Calculated properties

BrHf2PSi2 (P4mm, No. 99)
functional: PBE
unit cell volume (6 atoms): 108.5 Å³

Al10Ba10InPb (Pmm2, No. 25)
functional: PBEsol
volume of the conventional unit cell: 688.7 Å³
number of formula units Z: 1

Zn3MoO6 (R3)
functional: r²SCAN
cell volume (hexagonal axes, Z = 3): 323.4 Å³

CoKO2 (P4/nmm, No. 129)
functional: PET-OMat-S (machine-learned potential)
remark: not the ground state
unit cell volume: 119.0 Å³
number of atoms in the cell: 8

CaIrSn (P4/nmm, No. 129)
functional: r²SCAN+rVV10
unit cell volume (6 atoms): 136.7 Å³

CdF6Si (R-3, No. 148)
functional: PBEsol
unit cell volume (hexagonal axes): 300.7 Å³
number of atoms in the cell: 24

boron nitride (P63/mmc, No. 194)
functional: PBE
cell volume: 21.78 Å³
number of formula units Z: 2
volume per atom: 5.446 Å³

Y2InGe (Amm2)
functional: r²SCAN
cell volume V: 203.5 Å³
number of formula units Z: 2